Simulation summary

An aluminum vacancy (V<sub>Al</sub>) in Al<sub>11</sub>O<sub>15</sub>N (space group P1, triclinic) (site 1a at 0.27 0.75 0.74) was studied in r2SCAN with HSE06 band edges, where its transition level above valence band (+1/0) equals 0.22 eV, its transition level below conduction band (+1/0) equals 5.73 eV, its transition level above valence band (-2/-3) equals 4.18 eV and its transition level below conduction band (-2/-3) equals 1.77 eV. A substitutional zinc impurity at the indium site neighboring a substitutional nitrogen impurity at the oxygen site (Zn<sub>In</sub>–N<sub>O</sub>) in bixbyite indium oxide was studied in DFT-r2SCAN, where its transition level above valence band (+4/+3) equals 0.13 eV, its transition level above valence band (+3/+2) equals 0.31 eV, its transition level above valence band (+2/+1) equals 1.22 eV and its transition level above valence band (+1/-1) equals 1.41 eV. Within DFT-HSE06, a substitutional yttrium impurity at the hafnium site neighboring a substitutional magnesium impurity at the hafnium site (Y<sub>Hf</sub>–Mg<sub>Hf</sub>) in ordered Hf<sub>0.5</sub>Zr<sub>0.5</sub>O<sub>2</sub> (space group Pc, monoclinic) (an ordered alloy) (remark: the host may rearrange around Mg_Hf–Y_Hf(+1); Mg_Hf–Y_Hf can rearrange into a lower defect) is found to have a transition level above valence band (+1/0) of 0.65 eV and a transition level below conduction band (+1/0) of 4.93 eV. Within DFT-r2SCAN, a substitutional sodium impurity at the magnesium site neighboring a substitutional nitrogen impurity at the oxygen site (Na<sub>Mg</sub>–N<sub>O</sub>) in magnesium oxide (space group Fm-3m, cubic) is found to have a transition level above valence band (+3/0) of -0.17 eV, a transition level above valence band (0/-1) of 0.95 eV and a transition level above valence band (-1/-2) of 2.82 eV. A substitutional cobalt impurity at the zirconium site (Co<sub>Zr</sub>) in zirconium tungsten phosphate (space group Pbcn, orthorhombic) was studied in r2SCAN with HSE06 band edges (remark: further charges may be stable), where its transition level above valence band (+1/0) equals 0.67 eV, its transition level below conduction band (+1/0) equals 4.61 eV, its transition level above valence band (0/-1) equals 1.70 eV, its transition level below conduction band (0/-1) equals 3.57 eV, its transition level above valence band (-1/-2) equals 3.35 eV and its transition level below conduction band (-1/-2) equals 1.93 eV. Within r2SCAN with HSE06 band edges, the hydrogen interstitial (H<sub>i</sub>) in BaAgSF (space group P4/nmm, tetragonal) (remark: further charges may be stable) is found to have a transition level above valence band (+1/-1) of 1.69 eV and a transition level below conduction band (+1/-1) of 0.83 eV. A substitutional sulfur impurity at the nitrogen site neighboring a substitutional carbon impurity at the boron site (S<sub>N</sub>–C<sub>B</sub>) in boron nitride (space group F-43m, cubic) was studied in DFT-HSE06 (remark: C_B–S_N can rearrange into a lower defect), where its transition level above valence band (+2/+1) equals 4.00 eV and its transition level below conduction band (+2/+1) equals 1.79 eV. A tellurium vacancy (V<sub>Te</sub>) in scandium tellurate (space group P4<sub>2</sub>/mnm, tetragonal) was studied in DFT-HSE06, where its transition level above valence band (-2/-4) equals 2.33 eV, its transition level below conduction band (-2/-4) equals 2.01 eV, its transition level above valence band (-4/-6) equals 3.35 eV and its transition level below conduction band (-4/-6) equals 1.00 eV. Within DD-RSH-CAM, a native platinum interstitial (Pt<sub>i</sub>) in lithium hexahydridoplatinate(IV) (space group Fm-3m, cubic) (remark: further charges may be stable) is found to have a transition level above valence band (+4/+3) of 1.96 eV, a transition level below conduction band (+4/+3) of 2.95 eV, a transition level above valence band (+3/+2) of 2.04 eV, a transition level below conduction band (+3/+2) of 2.87 eV, a transition level above valence band (+2/+1) of 2.51 eV and a transition level below conduction band (+2/+1) of 2.40 eV. The copper interstitial (Cu<sub>i</sub>) in beta-tellurium trioxide was studied in r2SCAN with HSE06 band edges (remark: further charges may be stable), where its transition level above valence band (+3/+2) equals 1.26 eV, its transition level below conduction band (+3/+2) equals 1.67 eV and its transition level above valence band (+2/+1) equals 2.44 eV. Within DFT-HSE06, F on O's site next to Zr on Hf's site in monoclinic HfO2 (space group P21/c) is found to have a transition level above valence band (+1/0) of 5.19 eV, a transition level below conduction band (+1/0) of 0.49 eV, a transition level above valence band (0/-1) of 5.61 eV and a transition level below conduction band (0/-1) of 0.07 eV. A substitutional lanthanum impurity at the barium site (La<sub>Ba</sub>) in barium hexafluoroplumbate (space group R-3, rhombohedral) was studied in DFT-HSE06 (remark: further charges may be stable), where its transition level above valence band (+1/-1) equals 4.27 eV and its transition level below conduction band (+1/-1) equals 1.09 eV. The sodium interstitial neighboring a substitutional carbon impurity at the oxygen site (Na<sub>i</sub>–C<sub>O</sub>) in low quartz (silica) was studied in PBE0 (remark: C_O–Na_i(+1) is lower with its parts further apart), where its transition level above valence band (+1/0) equals 3.90 eV. A substitutional neodymium impurity at the cadmium site (Nd<sub>Cd</sub>) in ordered CdSe<sub>0.5</sub>S<sub>0.5</sub> (space group P-4m2, tetragonal) was studied in r2SCAN+rVV10 with HSE06 band edges (remark: 4f levels left out), where its transition level above valence band (+1/0) equals 1.74 eV and its transition level below conduction band (+1/0) equals 0.02 eV. Within DFT-HSE06, an oxygen vacancy (V<sub>O</sub>) in pyroxene-type BiGaO<sub>3</sub> (site 4c at 0 0.36 0.25) (remark: further charges may be stable; The perfect crystal gains by a distortion that a defect or a carrier set off in another calculation, so it is probably unstable at 0 K, and these numbers are for the undistorted form) is found to have a transition level above valence band (+2/0) of 2.85 eV and a transition level below conduction band (+2/0) of 0.26 eV. Within DFT-HSE06, a substitutional titanium impurity at the gallium site neighboring a substitutional carbon impurity at the oxygen site (Ti<sub>Ga</sub>–C<sub>O</sub>) in monoclinic gallium oxide (remark: C_O–Ti_Ga(+6) has rearranged away from the named sites; C_O–Ti_Ga(+6) may not be converged; the host may rearrange around C_O–Ti_Ga(+5); C_O–Ti_Ga(+5) may not be converged; the host may rearrange around C_O–Ti_Ga(+6)) is found to have a transition level above valence band (+6/+5) of 0.87 eV and a transition level below conduction band (+6/+5) of 3.31 eV.